Computed values

r2SCAN+rVV10 gives monoclinic Pb3SI3Br (space group P21/m) (remark: without LO-TO splitting) a top zone-centre optical mode of 288 1/cm.
PET-OMat-S (machine-learned potential) predicts that CdZnHg2STe3 (space group Amm2) (-2.4% biaxial strain in the (001) plane) (remark: without LO-TO splitting) has a top zone-centre optical mode of 220 1/cm.
r2SCAN+U+rVV10 predicts that triclinic MnH10C8O12 (space group P-1) (remark: has imaginary modes; without LO-TO splitting) has a top zone-centre optical mode of 3500 1/cm.
r2SCAN+U+rVV10 predicts that InCrF4 (space group C2/m) (remark: without LO-TO splitting) has a top zone-centre optical mode of 569 1/cm.
PBEsol gives HfNi5 (space group Cmmm) (remark: without LO-TO splitting) a top zone-centre optical mode of 269 1/cm.
LDA predicts that monoclinic GaSeCl (space group P21/m) (remark: without LO-TO splitting) has a top zone-centre optical mode of 420 1/cm.
optB88-vdW gives trigonal CuIn2SnBi (space group P3m1) (remark: without LO-TO splitting) a top zone-centre optical mode of 154 1/cm.
r2SCAN predicts that trigonal ordered In0.5Al0.5F3 (space group P-31c) (remark: without LO-TO splitting) has a top zone-centre optical mode of 719 1/cm.
PBEsol gives trigonal CsKAg2Te2 (space group P-3m1) (remark: without LO-TO splitting) a top zone-centre optical mode of 142 1/cm.
r2SCAN gives LiGePSe (space group R3m) (remark: without LO-TO splitting) a top zone-centre optical mode of 431 1/cm.
r2SCAN gives orthorhombic InAsO4 (space group Pnma) (remark: without LO-TO splitting) a top zone-centre optical mode of 911 1/cm.
PBEsol gives orthorhombic Ti2Mg (space group Cmcm) (remark: without LO-TO splitting) a top zone-centre optical mode of 304 1/cm.
r2SCAN gives orthorhombic Mg3Y6Cu2Ni (space group Cmmm) ((010) plane strained biaxially by +0.5%) (remark: without LO-TO splitting) a top zone-centre optical mode of 220 1/cm.
HSE06 predicts that CsLiMgS2 (space group C2/m) (remark: without LO-TO splitting) has a top zone-centre optical mode of 414 1/cm.
PBEsol predicts that CsRbSrH4 (space group Cmcm) (remark: without LO-TO splitting) has a top zone-centre optical mode of 1285 1/cm.
PET-OMat-S (machine-learned potential) gives MnPd2Al4 (space group R-3m) (remark: without LO-TO splitting) a top zone-centre optical mode of 317 1/cm.